Simulation summary

hybrid DFT (HSE06) run on ReAlSi (I4mm) finished: unit cell volume = 80.34 Å³, number of formula units Z = 2
MACE-MPA-0 (machine-learned potential) run on AlB7P6As2 (P3m1) finished: unit cell volume = 209.0 Å³, number of formula units Z = 1
hybrid DFT (HSE06) run on Zn4Fe4Rh3RuO16 (C2/m) finished: unit cell volume (56 atoms) = 606.5 Å³
DFT-PBEsol run on Nb5In (P4/mmm) finished: unit cell volume = 108.5 Å³, number of atoms in the cell = 6
MACE-MPA-0 (machine-learned potential) run on ordered PtGe0.5Si0.5 (Pmn2_1) finished: unit cell volume (8 atoms) = 127.7 Å³
r²SCAN+rVV10 run on Sr2Ca4Bi3F2 (I4/mmm) finished: unit cell volume = 612.3 Å³, number of formula units Z = 2, volume per atom = 27.83 Å³
DFT-PBEsol run on ScWF6 (Fm-3m) finished: unit cell volume (32 atoms) = 528.1 Å³, volume per atom = 16.50 Å³
DFT (r2SCAN) run on Pb2MnO4 (P4_2/mbc) finished: unit cell volume (28 atoms) = 431.2 Å³, volume per atom = 15.40 Å³
DFT-PBEsol run on o-MAX TiMo2AlC2 finished: unit cell volume (12 atoms) = 142.6 Å³, volume per atom = 11.88 Å³
optB86b-vdW run on A15 Mo3Al (Pm-3n) finished: unit cell volume (8 atoms) = 121.0 Å³
DFT (r2SCAN) run on SrNb2O4 (Pbcm) finished: unit cell volume = 375.2 Å³, number of formula units Z = 4, volume per atom = 13.40 Å³
PBE+D3 run on B2PN (P-4m2) finished: unit cell volume = 34.65 Å³, number of formula units Z = 1